Simulation summary

| compound | symmetry | functional | result |
|---|---|---|---|
| Cs4AuICl2 | I4/mmm | r2SCAN+rVV10 | hole mass (in the ab plane) 0.79 m_e; hole mass (along c) 3.3 m_e |
| HgIn2Se2 | P-6m2 | HSE06 hybrid DFT | calculated band gap 1.28 eV |